Simulation summary

At the RPBE level, a (11-20) slab of GaAl2GeSiAs3 (R3m) shows a DFT-RPBE adsorption energy E_ads of N of 0.60 eV.
At the RPBE level, a (10-14) slab of La2SbTe (R-3m) shows a DFT-RPBE adsorption energy E_ads of N of 0.22 eV.